First-principles data

Ge<sub>7</sub>STe<sub>6</sub> (R-3m)
functional: MACE-MPA-0 (machine-learned potential)
lowest zone-centre optic mode frequency (negative when imaginary): -93.74 1/cm

BaPtF<sub>6</sub> (R-3m)
functional: optPBE-vdW
lowest zone-centre optic mode frequency (negative when imaginary): -57.79 1/cm

GaAl2BSb4 (Pmm2)
functional: DFT (PBEsol)
lowest zone-centre optic mode frequency (negative when imaginary): 48.35 1/cm

Cd<sub>3</sub>BeS<sub>3</sub>Te (R3m)
functional: LC-ωPBE
lowest zone-centre optic mode frequency (negative when imaginary): 52.12 1/cm

BaZn<sub>4</sub>Ge<sub>2</sub>Si (P4/mmm)
functional: SevenNet-l3i5 (machine-learned potential)
lowest zone-centre optic mode frequency (negative when imaginary): 39.73 1/cm

CsPH<sub>2</sub> (Imm2)
functional: DFT (r2SCAN)
lowest zone-centre optic mode frequency (negative when imaginary): 80.33 1/cm

Be<sub>2</sub>CuGaSe<sub>4</sub> (I-42m)
functional: hybrid DFT (HSE06)
lowest zone-centre optic mode frequency (negative when imaginary): 96.53 1/cm

BaCd2Sb (P4mm)
functional: HISS
lowest zone-centre optic mode frequency (negative when imaginary): 43.27 1/cm